* WMo$_{2}$O$_{6}$ (I4/m): r²SCAN+U cell volume (Z = 8) 1065 Å³, volume per atom 14.79 Å³
* In$_{3}$AlN$_{4}$ (Pm): r2SCAN meta-GGA volume of the conventional unit cell 113.5 Å³, number of formula units Z 1
* Sc$_{4}$Ga$_{2}$N (I4/mmm): PET-MAD-S 1.6 (machine-learned potential) cell volume V (14 atoms) 264.8 Å³
* C$_{3}$Si (P$\bar{4}$m2): RPBE cell volume (4 atoms) 32.78 Å³, volume per atom 8.195 Å³